- InGa₂Sn₂ (I4/mmm): r²SCAN ħω_p 5.96 eV, root mean square (RMS) electron velocity on the Fermi surface 9.89 ×10⁵ m/s, ρ·λ 14.8 ×10⁻¹⁶ Ω m², smallest principal plasma frequency 4.11 eV, largest intraband plasma frequency 6.69 eV, ρ × λ (best axis) 12.2 ×10⁻¹⁶ Ω m²